{"compound": "hafnium zirconium oxide HfZrO4", "space_group": "No. 7", "system": "pair made of a Mg-on-Hf substitution and an Y-on-Zr substitution, ordered alloy phase", "method": "hybrid DFT (HSE06)", "pairing energy (Fermi level in the middle of the gap, positive if bound) [eV]": -0.24, "pairing energy (Fermi level at the conduction band minimum, positive if bound) [eV]": -0.24}
{"compound": "Ca4P2O", "space_group": "I4/mmm", "system": "holes", "method": "HSE06 + spin-orbit coupling", "maximum power factor per unit relaxation time (PF/τ) for Seebeck magnitudes ≥ 100 μV/K at room temperature [×10¹⁰ W/(m K² s)]": 9.9}
{"compound": "NaYMgWO6", "space_group": "No. 4", "method": "DFT (r2SCAN)", "square of the largest thickness-shear coupling factor k [%]": 3.0, "largest effective e_31 of a substrate-clamped film [C m⁻²]": 0.53, "maximum piezoelectric energy-harvesting figure of merit (FOM) [GPa]": 1.8}
{"compound": "intermetallic V5WRu4", "space_group": "No. 123", "method": "hybrid DFT (HSE06)", "calculated electronic band gap [eV]": 0.0}
{"compound": "Fe2Ni2Ir", "space_group": "P42/mnm", "method": "DFT (r2SCAN)", "largest local moment [Bohr magnetons]": 3.21, "J_s [T]": 1.64, "absolute spin polarisation at the Fermi level [%]": 26, "magnetic energy difference ΔE = E_other − E_FM (lowest-energy other order) [meV per magnetic atom]": 30}
{"compound": "Sr3LaMn2W2O12", "space_group": "P21", "method": "r²SCAN+U", "electron effective mass along [010] [mₑ]": 0.82, "m_e* along a [mₑ]": 1.1}
{"compound": "potassium lithium telluride KLiTe", "space_group": "No. 187", "method": "SevenNet-0 (machine-learned potential)", "Hill shear modulus [GPa]": 11.33, "Young's modulus (Voigt–Reuss–Hill average) [GPa]": 28.67, "C11 [GPa]": 41.34, "C12 [GPa]": 14.23, "C13 [GPa]": 8.05, "C33 [GPa]": 40.47}
{"compound": "MgV2(PO4)2(OH)2", "space_group": "No. 2", "method": "r²SCAN+U shifted to the HSE06 gap", "absorption threshold for vertical transitions at α = 1 μm⁻¹ [eV]": 3.29, "calculated E_onset − E_g [eV]": 0.05, "absorption threshold for vertical transitions at α = 10 μm⁻¹ [eV]": 5.32, "direct absorption coefficient at 589 nm [per μm]": 0.00, "maximum theoretical PV efficiency for a 0.5-micrometer-thick absorber (direct absorption only) [%]": 1.0}
{"compound": "sulvanite Cu3NbSe4", "space_group": "P-43m", "method": "DFT (r2SCAN)", "formation energy from the elements [eV per atom]": -0.6}
{"compound": "TbPdGa2", "space_group": "Cmcm", "method": "DFT (r2SCAN)", "mean Tb Bader volume [Å^3]": 16.9, "mean Pd Bader volume [Å^3]": 21.2, "mean Ga Bader volume [Å^3]": 17.7}
{"compound": "ScVO2(TeO3)2", "space_group": "No. 14", "method": "r²SCAN's bands fitted to HSE06's (with spin-orbit coupling)", "SOC-included HSE06 gap of the input bands [eV]": 3.77}
{"compound": "iron beryllium arsenide Fe2BeAs2", "space_group": "No. 11", "system": "(10-2)-oriented surface", "method": "DFT (r2SCAN)", "work function Φ [eV]": 4.2}
{"compound": "2D heterostructure WTe2/PdSe2", "method": "r²SCAN+rVV10", "binding energy E_b [meV Å⁻²]": 16.27, "vdW gap width [Å]": 3.508, "interface dipole Δ [eV]": -0.14}
{"compound": "zinc-blende SiGe", "system": "pair made of a Ga-on-Si substitution and O at an interstitial site, ordered alloy phase", "method": "hybrid DFT (HSE06)", "remark": "shallow levels aren't counted", "only stable defect charge [e]": -1}
{"compound": "LiBC2O4F2·2H2O", "space_group": "No. 14", "method": "r²SCAN+rVV10", "electric field gradient V_zz at Li [×10²¹ V/m²]": -0.114, "EFG asymmetry (Li)": 0.10, "Li NQCC (absolute value) [MHz]": 0.111, "Li NQR frequency ν_NQR (highest line) [MHz]": 0.055, "electric field gradient V_zz at B [×10²¹ V/m²]": 0.47, "EFG asymmetry (B)": 0.04}
{"compound": "intermetallic Pd2PbBi", "space_group": "No. 8", "method": "DFT (r2SCAN)", "width of the energy range where the principal components of Re ε differ in sign [eV]": 0.00, "interband ε_2 averaged over 800–2500 nm": 59}